Calculated properties

| crystal | symmetry | method | result |
|---|---|---|---|
| LaIr2SiAs | I4mm, no. 107 | PBEsol | cell volume 175.9 Å³; number of formula units Z 2 |
| La3YMg | C2/m, no. 12 | r2SCAN | cell volume 689.2 Å³; number of atoms in the cell 20 |
| Nb2C | P-3m1, no. 164 | r2SCAN | cell volume (Z = 1) 42.39 Å³; volume per atom 14.13 Å³ |
| Sn2GeSi5 | Cmm2, no. 35 | PBE | cell volume (16 atoms) 388.4 Å³ |
| GeBi2Te4 | R-3m, no. 166 | LDA | cell volume (hexagonal axes, 21 atoms) 650.4 Å³ |
| LaCoGeN | P4/nmm | r2SCAN | cell volume (Z = 2) 145.7 Å³ |
| Tl2LiSbI6 | Fm-3m | PET-OMat-S (machine-learned potential) | cell volume 1669 Å³; number of atoms in the cell 40 |
| TiO2 | P42/nmc, no. 137 | MACE-MPA-0+D3(BJ) (machine-learned potential) | cell volume 59.89 Å³; number of formula units Z 2 |
| AcCo2P2 | I4/mmm, no. 139 | r2SCAN | cell volume (10 atoms) 169.1 Å³ |
| fluorite-type CoSi2 | Fm-3m, no. 225 | r2SCAN | cell volume 150.0 Å³; number of formula units Z 4 |
| NiH6C4O6 | P21/c, no. 14 | r2SCAN+U+rVV10 | cell volume 291.4 Å³; number of atoms in the cell 34; volume per atom 8.570 Å³ |
| GeH3BCl5NSi | P21/m, no. 11 | r2SCAN+D3(BJ) | cell volume (Z = 2) 475.6 Å³ |
| YGeSbTe4 | I-4m2, no. 119 | SevenNet-0 (machine-learned potential) | cell volume 460.6 Å³; number of formula units Z 2 |
| Cs2RuClBr5 | I4mm, no. 107 | OFR2 | cell volume 571.6 Å³; number of formula units Z 2; volume per atom 31.76 Å³ |
| Ga4AlAs5 | I-4, no. 82 | PBEsol | cell volume (20 atoms) 454.1 Å³; volume per atom 22.70 Å³ |
| Cu3In | I4/mmm | r2SCAN | cell volume (8 atoms) 110.5 Å³ |
| CuMn3Sn2S8 | R3m | r2SCAN | cell volume (hexagonal axes, 42 atoms) 845.5 Å³ |
| Ba2ScAuO6 | Fm-3m | vdW-DF3-opt1 | cell volume 547.2 Å³; number of formula units Z 4 |
| HgZn3Se2Te2 | Cm, no. 8 | Stillinger-Weber (force field) | cell volume 429.2 Å³; number of formula units Z 2; volume per atom 26.82 Å³ |
| CaPdGe | P63/mmc, no. 194 | r2SCAN+SOC | cell volume (Z = 2) 125.4 Å³ |
| ScB2N3 | C2/m | SevenNet-0 (machine-learned potential) | cell volume 219.3 Å³; number of atoms in the cell 24; volume per atom 9.139 Å³ |
| Sr2YPt4Ge3 | P-4m2 | r2SCAN | cell volume (10 atoms) 210.7 Å³ |
| Cd2HgS3 | P3m1, no. 156 | Stillinger-Weber (force field) | cell volume (12 atoms) 299.2 Å³ |
| WMoN2 | P-6m2, no. 187 | MACE-MPA-0 (machine-learned potential) | cell volume (4 atoms) 39.56 Å³; volume per atom 9.891 Å³ |
| Ga3AlPAs3 | Pmm2, no. 25 | r2SCAN | cell volume 177.2 Å³; number of atoms in the cell 8 |
| LuScB2O6 | R-3, no. 148 | SCAN+rVV10 | cell volume (hexagonal axes) 315.4 Å³; number of formula units Z 3 |
| In5B2AsSb6 | R3m, no. 160 | PET-OMAD-S (machine-learned potential) | cell volume (hexagonal axes, 42 atoms) 1196 Å³ |
| ZrCoBe | Cmcm, no. 63 | r2SCAN | cell volume 162.2 Å³; number of formula units Z 4 |
| Cu3Au-type Ni3Sn | - | PBEsol | cell volume (Z = 1) 49.74 Å³ |
| Sc8Si7O24(AsO4) | Cm, no. 8 | r2SCAN0 | cell volume 1016 Å³; number of atoms in the cell 88 |
| CsSrP | R-3m, no. 166 | PET-OMat-S (machine-learned potential) | cell volume (hexagonal axes, 18 atoms) 732.2 Å³ |
| Ba2HfZrF12 | C222 | HSE06 | cell volume 480.1 Å³; number of atoms in the cell 32 |